r²SCAN run on NaGeSb in No. 186, biaxial ε∥ = -1%, (0001) plane finished: lowest q = 0 optical phonon frequency ν_opt (minus sign if imaginary) = 32.96 cm^-1
r²SCAN run on MgLi₂SnSSe₃ in No. 8 finished: lowest q = 0 optical phonon frequency ν_opt (minus sign if imaginary) = 74.22 cm^-1
EAM (force field) run on Ti₆PdAg in No. 200 finished: lowest q = 0 optical phonon frequency ν_opt (minus sign if imaginary) = 74.76 cm^-1
HISS run on tin diselenide (SnSe₂) in No. 205 finished: lowest q = 0 optical phonon frequency ν_opt (minus sign if imaginary) = -68.89 cm^-1